Simulation summary

* double perovskite Ca3TeO6, n-type conduction: HSE06 + SOC thermoelectric power at 900 K and a carrier density of 1e+18 cm⁻³ -586 uV/K, thermoelectric power at 900 K and a carrier density of 1e+19 cm⁻³ -390 uV/K, thermoelectric power at 900 K and a carrier density of 1e+20 cm⁻³ -211 uV/K, thermoelectric power at 900 K and a carrier density of 1e+21 cm⁻³ -104 uV/K